{"compound": "Ni2O(PO4)", "space_group": "Pnma", "method": "r2SCAN+U", "ΔE_hull [meV per atom]": 47, "Fermi-level density of states [per eV per atom]": 0.19, "bare electronic specific heat coefficient γ [mJ/(mol K²)]": 3.60, "crystallographic density Dx [g/cm³]": 4.59}
{"compound": "Y3Mg2Au3Sn", "space_group": "Amm2", "method": "DFT (r2SCAN)", "ΔE_hull [meV per atom]": 0.0, "cohesion energy [eV per atom]": 4.08, "Fermi-level density of states [per eV per atom]": 0.47, "bare electronic specific heat coefficient γ [mJ/(mol K²)]": 9.99, "crystallographic density Dx [g/cm³]": 8.34, "SOC-corrected formation energy [eV per atom]": -0.848}
{"compound": "La2AuO4", "space_group": "Cmce", "method": "DFT (r2SCAN)", "ΔE_hull [meV per atom]": 81, "cohesion energy [eV per atom]": 5.93, "Fermi-level density of states [per eV per atom]": 0.08, "bare electronic specific heat coefficient γ [mJ/(mol K²)]": 1.33, "crystallographic density Dx [g/cm³]": 8.14, "SOC-corrected formation energy [eV per atom]": -2.701}
{"compound": "Cs2TlCeSe4", "space_group": "P2/m", "method": "r2SCAN+rVV10", "ΔE_hull [meV per atom]": 86, "cohesion energy [eV per atom]": 3.73, "Fermi-level density of states [per eV per atom]": 0.83, "bare electronic specific heat coefficient γ [mJ/(mol K²)]": 15.76, "crystallographic density Dx [g/cm³]": 5.73, "SOC-corrected formation energy [eV per atom]": -1.345}
{"compound": "V4CP2N", "space_group": "P-3m1", "method": "DFT (r2SCAN)", "ΔE_hull [meV per atom]": 78, "cohesion energy [eV per atom]": 5.61, "Fermi-level density of states [per eV per atom]": 0.56, "bare electronic specific heat coefficient γ [mJ/(mol K²)]": 10.56, "crystallographic density Dx [g/cm³]": 5.52}
{"compound": "RuPd2In3", "space_group": "P4/mmm", "method": "DFT (r2SCAN)", "ΔE_hull [meV per atom]": 71, "cohesion energy [eV per atom]": 4.01, "Fermi-level density of states [per eV per atom]": 0.34, "bare electronic specific heat coefficient γ [mJ/(mol K²)]": 4.80, "crystallographic density Dx [g/cm³]": 10.67}
{"compound": "Sr3Al2Sn2", "space_group": "Immm", "method": "DFT (r2SCAN)", "ΔE_hull [meV per atom]": 0.0, "cohesion energy [eV per atom]": 3.34, "Fermi-level density of states [per eV per atom]": 0.28, "bare electronic specific heat coefficient γ [mJ/(mol K²)]": 4.62, "crystallographic density Dx [g/cm³]": 4.12, "SOC-corrected formation energy [eV per atom]": -0.618}
{"compound": "Ca3Cu4Sn4", "space_group": "Immm", "method": "DFT (r2SCAN)", "ΔE_hull [meV per atom]": 39, "cohesion energy [eV per atom]": 3.56, "Fermi-level density of states [per eV per atom]": 0.46, "bare electronic specific heat coefficient γ [mJ/(mol K²)]": 11.9, "crystallographic density Dx [g/cm³]": 5.99, "SOC-corrected formation energy [eV per atom]": -0.391}
{"compound": "BaPtCuGa", "space_group": "R3m", "method": "DFT (r2SCAN)", "ΔE_hull [meV per atom]": 82, "cohesion energy [eV per atom]": 4.22, "Fermi-level density of states [per eV per atom]": 0.55, "bare electronic specific heat coefficient γ [mJ/(mol K²)]": 5.16, "crystallographic density Dx [g/cm³]": 8.28, "SOC-corrected formation energy [eV per atom]": -0.595}
{"compound": "Sr2Cu5Al5", "space_group": "Pmmm", "method": "DFT (r2SCAN)", "ΔE_hull [meV per atom]": 48, "cohesion energy [eV per atom]": 3.69, "Fermi-level density of states [per eV per atom]": 0.39, "bare electronic specific heat coefficient γ [mJ/(mol K²)]": 10.9, "crystallographic density Dx [g/cm³]": 4.96}
{"compound": "Pd4GaBi", "space_group": "Pmna", "method": "DFT (r2SCAN)", "ΔE_hull [meV per atom]": 96, "cohesion energy [eV per atom]": 3.95, "Fermi-level density of states [per eV per atom]": 0.38, "bare electronic specific heat coefficient γ [mJ/(mol K²)]": 5.40, "crystallographic density Dx [g/cm³]": 11.29, "SOC-corrected formation energy [eV per atom]": -0.328}
{"compound": "MnAg2Au", "space_group": "Pmm2", "method": "DFT (r2SCAN)", "ΔE_hull [meV per atom]": 82, "cohesion energy [eV per atom]": 3.19, "Fermi-level density of states [per eV per atom]": 0.34, "bare electronic specific heat coefficient γ [mJ/(mol K²)]": 3.24, "crystallographic density Dx [g/cm³]": 11.41, "SOC-corrected formation energy [eV per atom]": -0.095}
{"compound": "AgTi4S8", "space_group": "C2/m", "method": "DFT (r2SCAN)", "ΔE_hull [meV per atom]": 0.0, "cohesion energy [eV per atom]": 4.87, "Fermi-level density of states [per eV per atom]": 0.43, "bare electronic specific heat coefficient γ [mJ/(mol K²)]": 13.1, "crystallographic density Dx [g/cm³]": 3.56}
{"compound": "Zr2MoAg", "space_group": "P4/mmm", "method": "DFT (r2SCAN)", "ΔE_hull [meV per atom]": 34, "cohesion energy [eV per atom]": 5.05, "Fermi-level density of states [per eV per atom]": 0.83, "bare electronic specific heat coefficient γ [mJ/(mol K²)]": 7.80, "crystallographic density Dx [g/cm³]": 8.24}
{"compound": "MnPtCu2", "space_group": "P4/mmm", "method": "DFT (r2SCAN)", "ΔE_hull [meV per atom]": 59, "cohesion energy [eV per atom]": 4.50, "Fermi-level density of states [per eV per atom]": 0.21, "bare electronic specific heat coefficient γ [mJ/(mol K²)]": 1.96, "crystallographic density Dx [g/cm³]": 11.8, "SOC-corrected formation energy [eV per atom]": -0.309}
{"compound": "CrGeSe4", "space_group": "C2/m", "method": "r2SCAN+rVV10", "ΔE_hull [meV per atom]": 90, "cohesion energy [eV per atom]": 3.51, "Fermi-level density of states [per eV per atom]": 0.43, "bare electronic specific heat coefficient γ [mJ/(mol K²)]": 6.12, "crystallographic density Dx [g/cm³]": 5.60}